HSE06 hybrid DFT gives Cu2FeAlTe4 [P-4m2] a unit cell volume of 218.3 Å³, a number of atoms in the cell of 8 and a volume per atom of 27.29 Å³.
PET-OMat-S (machine-learned potential) predicts that Hf2GaBi3 [P-4m2] has a unit cell volume (6 atoms) of 148.0 Å³.
r2SCAN+rVV10 gives K8HI4Br3 [R-3m] a unit cell volume (hexagonal axes) of 1811 Å³, a number of atoms in the cell of 48 and a volume per atom of 37.73 Å³.
r2SCAN meta-GGA gives LiBaSrIrO6 [P4/nmm] a unit cell volume (Z = 2) of 252.6 Å³.
r2SCAN meta-GGA predicts that GdY2Zn6Al6 [Fmmm] has a unit cell volume (Z = 4) of 1093 Å³ and a volume per atom of 18.22 Å³.
r2SCAN meta-GGA gives Be2C [Fm-3m] a unit cell volume (12 atoms) of 81.93 Å³.
r2SCAN meta-GGA predicts that LaPdPtGe2 [I-4m2] has a unit cell volume of 195.5 Å³ and a number of formula units Z of 2.
GFN1-xTB (tight binding) gives WMoS4 [R3m] (remark: doubtful: it relaxed to a cell whose proportions differ from the given one's by over 8%) a unit cell volume (hexagonal axes) of 308.7 Å³ and a number of formula units Z of 3.
PBE+D3(BJ) gives InGaSe2 [P63mc] a unit cell volume of 214.7 Å³ and a number of formula units Z of 2.
GGA-PBE predicts that SnSiO4 [C2] has a unit cell volume of 442.1 Å³ and a number of atoms in the cell of 24.
rVV10 gives TiNBr [R-3m] a unit cell volume (hexagonal axes, Z = 6) of 298.4 Å³ and a volume per atom of 16.58 Å³.
r2SCAN meta-GGA gives half-Heusler TiPdSn [F-43m] a unit cell volume (12 atoms) of 235.2 Å³.